{"compound": "K2NbBr6", "space_group": "P21/c", "method": "r2SCAN+rVV10 shifted to the HSE06 gap", "index of refraction for b-polarized light (589 nm)": 1.89, "principal refractive index at 589 nm (25° from a)": 1.90, "principal refractive index at 589 nm (axis inclined 11° to c)": 1.97}
{"compound": "Th₇Te₁₂", "space_group": "P6̄, No. 174", "method": "r2SCAN+rVV10", "Fermi-level density of states [per eV per atom]": 0.28}
{"compound": "Y₃Au₃Sb₄", "space_group": "I4̄3d, No. 220", "system": "Y_Au center", "method": "r2SCAN with HSE06 band edges", "zero-phonon line (ZPL) for electron capture at q = +2 [eV]": 0.53, "reorganisation energy λ for electron capture by a centre of charge +2 [eV]": 0.28, "average phonon energy for electron capture in charge state +2 [meV]": 6, "Huang–Rhys factor (lower bound) for electron capture in the +2 charge state": 44.4, "classical electron capture barrier for charge state +2 [eV]": 0.06}
{"compound": "Mg3RuPt12", "space_group": "P4/mmm", "method": "r²SCAN", "nearest-neighbour Mg–Pt distance [Å]": 2.76, "shortest Pt–Pt bond length [Å]": 2.77, "nearest-neighbour Ru–Pt distance [Å]": 2.77}
{"compound": "a-O₀.₆Zn₀.₂Sn₀.₂", "system": "Cᵢ center", "method": "HSE06", "remark": "this method missed its lab check; a learned potential made the glass; only 2 of 6 sites gave a value", "σ[ε_vert(-1→0) − E_VBM] over sites [eV]": 0.29, "σ[ε_vert(-4→-3) − E_VBM] over sites [eV]": 0.58}
{"compound": "anticotunnite cesium selenide", "method": "r2SCAN+rVV10", "Se-site Vzz [×10²¹ V/m²]": 1.65, "ηQ(Se)": 0.59}
{"compound": "Tl₂TeI₄Cl₂", "space_group": "C2/m, No. 12", "method": "HSE06", "theoretical direct band gap [eV]": 2.30, "theoretical band gap including spin-orbit coupling [eV]": 1.93, "theoretical smallest direct gap including spin–orbit coupling (SOC) [eV]": 2.08}
{"compound": "bismuth selenochloride", "space_group": "P6₃mc, No. 186", "method": "PET-OMat-S+D3(BJ) (machine-learned potential)", "shear modulus (VRH average) [GPa]": 12.80, "Hill Young's modulus EH [GPa]": 32.92, "C11 [GPa]": 59.22, "C12 [GPa]": 23.01, "C13 [GPa]": 14.00, "C33 [GPa]": 28.86}
{"compound": "BaIrIn₄", "space_group": "Pmma, No. 51", "system": "free holes", "method": "r2SCAN + SOC", "remark": "The undoped crystal's own electrons and holes change the coefficient by 10 μV/K or more up to 10²⁰ per cm³ at 300 K, up to 10²¹ at 600 K and up to 10²¹ at 900 K, and the second set's often at heavier doping and lower temperature too. Those values hang on the overlap, and on giving electrons and holes the same relaxation time. HSE06 gives these bands no gap", "Seebeck coefficient S at T = 900 K and doping concentration 1e+18 cm⁻³ [μV/K]": 16, "Seebeck coefficient S at T = 900 K and doping concentration 1e+19 cm⁻³ [μV/K]": 16, "Seebeck coefficient S at T = 900 K and doping concentration 1e+20 cm⁻³ [μV/K]": 16, "Seebeck coefficient S at T = 900 K and doping concentration 1e+21 cm⁻³ [μV/K]": 12}
{"compound": "YbMoO4Cl", "space_group": "P-1", "method": "r²SCAN", "magnitude of e²qQ/h at the Cl site [MHz]": 9.13, "highest Cl NQR frequency [MHz]": 4.89}
{"compound": "La₃RuTe₂", "space_group": "I4/mmm, No. 139", "method": "r2SCAN+rVV10", "real part of the relative permittivity at 633 nm": 10, "imaginary permittivity ε″ at 633 nm": 4.4}
{"compound": "a-Sn₀.₃₄In₀.₃₁Zn₀.₃Hf₀.₀₅O₁.₅₄₅", "method": "r2SCAN+rVV10", "remark": "a learned potential made the glass", "density ρ [g/cc]": 6.683, "Young's modulus E [GPa]": 118.159, "average coordination number of the cations": 5.416, "avg. bond length [Å]": 2.086, "E_form [eV/atom]": -1.844}
{"compound": "Fe₃Ge", "space_group": "Pm3̄m, No. 221", "system": "Re_Ge center, substituted fraction x = 1/8", "method": "r²SCAN", "remark": "doubtful", "N(E) within ~0.4 eV of EF [states/eV per atom]": 0.581, "spin polarization around the Fermi energy [%]": -16.64, "net spin magnetization integrated over the cell [μB]": 61.12, "maximum site-projected spin moment [μB]": 2.747}
{"compound": "Zn₃Al₂Se₆", "space_group": "R3, No. 146", "method": "r²SCAN", "static dielectric constant": 8.8}
{"compound": "Rb₃Tl₃SrBr₈", "space_group": "R3̄m, No. 166", "method": "r2SCAN+rVV10", "Rb-site Vzz [×10²¹ V/m²]": -1.75, "ηQ(Rb)": 0.70, "magnitude of e²qQ/h at the Rb site [MHz]": 5.63, "highest Rb NQR frequency [MHz]": 3.04, "Tl-site Vzz [×10²¹ V/m²]": 3.29, "ηQ(Tl)": 0.63}
{"compound": "Hf₂ZrNiPd₃As₄", "space_group": "Pm, No. 6", "system": "conduction-band electrons", "method": "HSE06 + SOC", "Seebeck coefficient S at T = 600 K and doping concentration 1e+18 cm⁻³ [μV/K]": -4, "Seebeck coefficient S at T = 600 K and doping concentration 1e+19 cm⁻³ [μV/K]": -5, "Seebeck coefficient S at T = 600 K and doping concentration 1e+20 cm⁻³ [μV/K]": -9, "Seebeck coefficient S at T = 600 K and doping concentration 1e+21 cm⁻³ [μV/K]": -31}